First-principles data

Crystal & Space group & Theory & Cell volume V [Å³] & Number of atoms in the cell \\
\hline
CdHg$_{2}$Zn$_{3}$Se$_{6}$ & Pmm2, orthorhombic & DFT-PBEsol & 304.9 & 12 \\